Simulation summary

With GGA-PBE, we obtain for Mg2SnSiN4 (I-4) a cell volume V of 199.6 Å³ and a number of atoms in the cell of 16.
With r2SCAN+rVV10, we obtain for Ni3PdSn3 (Cm) a cell volume V (14 atoms) of 228.7 Å³.
With EAM (force field), we obtain for CoCu4Al7 (Cmm2) a cell volume V (24 atoms) of 367.0 Å³ and a volume per atom of 15.29 Å³.
Calculations on ZrNbSe (P4/nmm) with r²SCAN yield a cell volume V of 124.6 Å³ and a number of formula units Z of 2.
Calculations on AgCuIn (I4mm) with MS-PBEl yield a cell volume V (Z = 2) of 100.5 Å³.
Calculations on CuAu-ordered CuGaSe2 with r²SCAN yield a cell volume V (4 atoms) of 87.25 Å³.
With r2SCAN+U, we obtain for V4O3F9 (P1) a cell volume V of 201.8 Å³ and a number of atoms in the cell of 16.
With r2SCAN+D3, we obtain for cubic perovskite RbCoF3 a cell volume V of 68.80 Å³ and a number of formula units Z of 1.
Calculations on FeTi2VO6 (P1) with r2SCAN+U yield a cell volume V of 105.7 Å³ and a number of formula units Z of 1.
Calculations on Al7PAs6 (Imm2) with GFN1-xTB (tight binding) yield a cell volume V of 605.1 Å³ and a number of formula units Z of 2.
Calculations on Ag9Al5In (R3) with HSE yield a cell volume V (hexagonal axes, 45 atoms) of 850.5 Å³ and a volume per atom of 18.90 Å³.
Calculations on Cu2ZrAs2 (P-3m1) with HSE yield a cell volume V (5 atoms) of 86.21 Å³.